Simulation summary

r2SCAN predicts that a (101̄0)-oriented Fe2P-type MnFeP surface has a work function of 4.19 eV.
r2SCAN predicts that a (211)-oriented cubic BaZn surface [Pm3̄m, no. 221] has a work function of 2.26 eV.
r2SCAN predicts that a (001)-oriented monoclinic Ca₂Cu₃Si surface [Cm, no. 8] (outermost layer Ca, subsurface Cu and Cu) has a work function of 2.79 eV.
BLYP gives a (001)-oriented monoclinic Pd₃PtGe₂ surface [C2/c, no. 15] (5.7 Å film) a work function of 4.34 eV.
r2SCAN+rVV10 predicts that a (210)-oriented orthorhombic Tm₂Hg surface [Pnma, no. 62] has a work function of 3.76 eV.
SOGGA gives a (101̄0)-oriented hexagonal Zr₃Pt₂AuAl₃ surface [P6̄2m, no. 189] (17.7 Å film) a work function of 3.68 eV.
PBEsol gives a (102̄)-oriented monoclinic Hf₃C₂O surface [C2/m, no. 12] a work function of 2.75 eV.
r2SCAN+rVV10 gives the (10-1) surface of Ba2W3O10 [C2/m] a work function of 4.06 eV.
r2SCAN gives a (311)-oriented cubic YZrRh₂ surface [Fm3̄m, no. 225] a work function of 3.08 eV.
PBEsol gives a (111)-oriented triclinic Zn₃Bi₄Sb₂ surface [P1̄, no. 2] a work function of 4.18 eV.
PBEsol predicts that a (100)-oriented η-Ta₂N₃ surface [Pnma, no. 62] has a work function of 4.98 eV.
r2SCAN gives a (010)-oriented monoclinic CaAg₃Ga₃ surface [P2₁/m, no. 11] (8.7 Å film) a work function of 3.86 eV.